Cs2SCl2Br4 [I4/mmm, no. 139]; PBEsol; volume of the conventional unit cell (Z = 2): 568.8 Å³
vacancy-ordered double perovskite rubidium hexachlorostannate(IV); SevenNet-l3i5 (machine-learned potential); volume of the conventional unit cell (Z = 4): 1133 Å³; volume per atom: 31.48 Å³
Te17Se12 [P1, no. 1]; r2SCAN+rVV10; volume of the conventional unit cell: 1006 Å³; number of atoms in the cell: 29
RbLiCdS2 [I-4m2]; PBEsol; volume of the conventional unit cell: 235.5 Å³; number of formula units Z: 2